Calculated properties

Q: What does PBEsol give for Mg2 P3 Sb1 in Cmc21, No. 36?
A: The bulk modulus is 56 GPa.

Q: What does r²SCAN give for O2 S1 Sc6 Zr3 in C2/m, No. 12 (+6.75% [001]/[010] shear strain)?
A: The calculated band gap is 0.00 eV.

Q: What does r²SCAN give for ilmenite-type LiAsO3 in R-3 (at 600 K)?
A: The median free path (heat carriers) is 21 nm, the median speed (heat carriers) is 4.5 km/s and the median lifetime (heat carriers) is 4.3 ps.

Q: What does r²SCAN+rVV10 give for I1 Nb1 Te3 in P-1, No. 2?
A: The volume is 34.9 Å³/atom.

Task: estimate the r²SCAN with the coupling to phonons result for Au2 Th1 in P6/mmm, No. 191.
Answer: Sommerfeld coefficient γ in r2SCAN 4.98 mJ/(mol K²)

Task: estimate the PBEsol result for Ag1 I6 Li1 Pb2 in R3, No. 146.
Answer: calculated band gap 2.33 eV

Q: What does PET-OMat-S (machine-learned potential) give for Mo2 Ru1 Ta1 W2 in I4/mmm, No. 139?
A: The volume is 16.0 Å³/atom.

Task: estimate the r²SCAN+rVV10 with HSE06 band edges result for a hydrogen interstitial in cesium potassium antimonide (CsK2Sb) in Fm-3m, No. 225 (remark: further charges may be stable).
Answer: transition level above valence band (+1/-1) 1.24 eV and transition level below conduction band (+1/-1) 0.53 eV